Simulation summary

formula; symmetry; functional; result
Y₆N₅F; C2/m, no. 12; r2SCAN meta-GGA; unit cell volume (Z = 2) 352.8 Å³
Hf₆Pd₂CuAl₃ intermetallic; R-3m, no. 166; r2SCAN meta-GGA; "unit cell volume (hexagonal axes) 1296 Å³; number of formula units Z 6"
BiTe₂Br₄; P-1, no. 2; r2SCAN+D3(BJ); unit cell volume (14 atoms) 508.4 Å³
vanadium ruthenium tin silicide V₈RuSn₄Si₂; I-42m, no. 121; DFT (PBE); "unit cell volume 479.7 Å³; number of formula units Z 2"
yttrium tantalum niobium oxide Y₂TaNbO₈; P1, no. 1; DFT (PBEsol); "unit cell volume (12 atoms) 140.8 Å³; volume per atom 11.73 Å³"
Hf3Ti2MoN6; Pm; MACE-MPA-0 (machine-learned potential); "unit cell volume (Z = 1) 129.7 Å³; volume per atom 10.81 Å³"
calcium gold arsenide CaAuAs; P-62m, no. 189; mBEEF; "unit cell volume 188.7 Å³; number of atoms in the cell 9; volume per atom 20.96 Å³"
YSbV₂O₈; I-4m2, no. 119; r2SCAN+D3(BJ)-ATM; unit cell volume (Z = 2) 319.6 Å³